{"formula": "Ca8Fe5Al3O20", "sg": "Pm", "xc": "r²SCAN+U", "unit-cell volume (36 atoms) [Å³]": 436.3}
{"formula": "MgSn3PbSe5", "sg": "Cm", "xc": "PBEsol", "unit cell volume [Å³]": 515.2, "number of atoms in the cell": 20}
{"formula": "LaNi3Zn2", "sg": "P6/mmm", "xc": "PBEsol", "cell volume V [Å³]": 89.46, "number of formula units Z": 1, "volume per atom [Å³]": 14.91}
{"formula": "SrAlSi", "sg": "P63/mmc", "xc": "r2SCAN", "volume of the conventional unit cell (Z = 2) [Å³]": 149.8}
{"formula": "NbIrRhPt", "sg": "Pmmm", "xc": "MACE-MPA-0 (machine-learned potential)", "volume of the conventional unit cell [Å³]": 61.15, "number of formula units Z": 1, "volume per atom [Å³]": 15.29}
{"formula": "CaAuBi2", "sg": "P4/nmm", "xc": "PET-MAD-S 1.6 (machine-learned potential)", "unit-cell volume [Å³]": 216.7, "number of atoms in the cell": 8}
{"formula": "FeCo3Ni4", "sg": "R3m", "xc": "MEAM (force field)", "unit cell volume (hexagonal axes, Z = 3) [Å³]": 266.4}
{"formula": "D023 ZrAl3", "sg": "I4/mmm", "xc": "MACE-MPA-0 (a learned potential that was trained on PBE), at its own relaxed structure and not DFT's", "cell volume (Z = 4) [Å³]": 275.0, "volume per atom [Å³]": 17.19}
{"formula": "Hf3Nb5Ru4", "sg": "I4/mmm", "xc": "PBEsol", "conventional cell volume (24 atoms) [Å³]": 405.1}
{"formula": "SiNBr", "sg": "P21/c", "xc": "rev-vdW-DF2", "unit cell volume (12 atoms) [Å³]": 245.9}
{"formula": "Y10Pt5Bi", "sg": "Aea2", "xc": "r2SCAN", "cell volume V [Å³]": 1644, "number of formula units Z": 4}
{"formula": "PbSi3Ge4", "sg": "Cm", "xc": "PET-MAD-S 1.6 (machine-learned potential)", "cell volume V [Å³]": 379.4, "number of atoms in the cell": 16}
{"formula": "Bi2ScAlO6", "sg": "R3", "xc": "Hartree-Fock", "remark": "doubtful", "volume of the unit cell (hexagonal axes, 30 atoms) [Å³]": 399.9}
{"formula": "SiTe", "sg": "Cmc21", "xc": "PET-OMAD-S+D3(BJ) (machine-learned potential)", "remark": "doubtful: it relaxed to a cell whose proportions differ from the given one's by over 8%", "volume of the unit cell (8 atoms) [Å³]": 201.9, "volume per atom [Å³]": 25.24}
{"formula": "ScAgGa2", "sg": "Pnma", "xc": "r2SCAN", "volume of the unit cell [Å³]": 279.8, "number of atoms in the cell": 16}
{"formula": "Mn3AuO6", "sg": "P2/m", "xc": "r²SCAN+U", "unit cell volume (20 atoms) [Å³]": 243.4}
{"formula": "MgScZn2", "sg": "Fm-3m", "xc": "SevenNet-l3i5 (machine-learned potential)", "cell volume (16 atoms) [Å³]": 286.8}
{"formula": "MgNiSn2O6", "sg": "R3", "xc": "PBEsol", "unit cell volume (hexagonal axes) [Å³]": 335.3, "number of formula units Z": 3}
{"formula": "AlP", "sg": "Cmc21", "xc": "HSE06", "volume of the conventional unit cell (24 atoms) [Å³]": 506.4}
{"formula": "BaPd4Ga6", "sg": "P-6m2", "xc": "r2SCAN", "conventional cell volume (Z = 1) [Å³]": 196.7}
{"formula": "Mg3BN3", "sg": "P63/m", "xc": "PBEsol", "unit-cell volume (Z = 2) [Å³]": 141.1}
{"formula": "HfV8MoW2", "sg": "P3m1", "xc": "PET-OMat-S (machine-learned potential)", "conventional cell volume (12 atoms) [Å³]": 177.3}
{"formula": "Mg2MnPN4", "sg": "Fmm2", "xc": "MACE-MPA-0 (machine-learned potential)", "unit cell volume (32 atoms) [Å³]": 365.1}
{"formula": "Nb2TiMo", "sg": "Fm-3m", "xc": "optB88-vdW", "unit cell volume [Å³]": 273.4, "number of atoms in the cell": 16}
{"formula": "Ta2Mn", "sg": "P21/m", "xc": "r2SCAN", "volume of the conventional unit cell [Å³]": 93.53, "number of formula units Z": 2}
{"formula": "LaGa6Si", "sg": "P4/mmm", "xc": "HISS", "cell volume V [Å³]": 157.0, "number of formula units Z": 1}
{"formula": "Ag2CoAl3", "sg": "P4/mmm", "xc": "LDA", "volume of the unit cell [Å³]": 83.72, "number of atoms in the cell": 6, "volume per atom [Å³]": 13.95}
{"formula": "CuRuF7", "sg": "Imma", "xc": "r2SCAN", "unit-cell volume [Å³]": 531.0, "number of atoms in the cell": 36}
{"formula": "LaCu3Ru4O12", "sg": "Im-3", "xc": "r2SCAN", "conventional cell volume [Å³]": 416.8, "number of atoms in the cell": 40, "volume per atom [Å³]": 10.42}
{"formula": "Hg2SSe", "sg": "P3m1", "xc": "PET-OMAD-S (machine-learned potential)", "unit cell volume [Å³]": 108.1, "number of formula units Z": 1}
{"formula": "LuY3Ag2", "sg": "P4/mmm", "xc": "SG4", "unit-cell volume (Z = 1) [Å³]": 152.4}
{"formula": "V12Ga", "sg": "I4/m", "xc": "PBE", "volume of the conventional unit cell (26 atoms) [Å³]": 352.3}